Formula	Symmetry	Functional	Remark	Result
Zn₂BeS₃	P3m1	PET-OMat-S+D3(BJ) (machine-learned potential)	-	cell volume (6 atoms) 105.5 Å³
C₆H₁₂N₃OP	R3m	rVV10	-	cell volume (hexagonal axes) 537.7 Å³; number of formula units Z 3
CdTiP2	R3m	PET-OMAD-S (machine-learned potential)	-	cell volume (hexagonal axes, Z = 3) 262.1 Å³
PbSi2CGe2	P3m1	AM05	-	cell volume (6 atoms) 109.6 Å³
NiGd₂	I4/mcm	r2SCAN	-	cell volume (Z = 4) 290.8 Å³; volume per atom 24.23 Å³
VTlTeO₅	P1	r2SCAN	-	cell volume (8 atoms) 154.3 Å³
In₂Ag₂SeTe₃	P1	PET-MAD-S 1.6 (machine-learned potential)	-	cell volume 259.4 Å³; number of atoms in the cell 8; volume per atom 32.43 Å³
Co₃FeHf₂	R3̄m	r2SCAN	-	cell volume (hexagonal axes, 18 atoms) 250.0 Å³; volume per atom 13.89 Å³
CoRuHf₄	I422	HSE06	-	cell volume (Z = 2) 226.9 Å³
Al₄CoCu₅	P4/mmm	r2SCAN	doubtful: it relaxed to a cell whose proportions differ from the given one's by over 8%	cell volume 126.0 Å³; number of formula units Z 1
TaMoSiC3	P3m1	r2SCAN	-	cell volume 74.33 Å³; number of formula units Z 1
fcc elemental tin	-	PBE	-	cell volume (4 atoms) 112.6 Å³
Sr3Ga3Al	C2/m	r2SCAN	-	cell volume (Z = 4) 782.9 Å³
ScAl3N4	Amm2	PBEsol	-	cell volume (16 atoms) 188.6 Å³
BeCa₂H₆	Fm3̄m	r2SCAN	-	cell volume 319.3 Å³; number of atoms in the cell 36
CdSnS2	P4/mmm	rev-vdW-DF2	-	cell volume (Z = 1) 92.27 Å³